Simulation summary

[HSE06] amorphous Al28.57Mg14.29O57.14, Ti_Mg, mean over sites (remark: this method missed its lab check; a learned potential made the glass; only 2 of 6 sites gave a value): vertical transition level (+1 → 0) relative to the valence band maximum = 5.66 eV, +1 → 0 charge transition level below the conduction band bottom, atoms fixed in the relaxed structure of charge state +1 = -0.41 eV
[HISS] InHf3N (Pm-3m, #221): lowest optical-branch frequency at the BZ center (negative for an imaginary mode) = -98.32 1/cm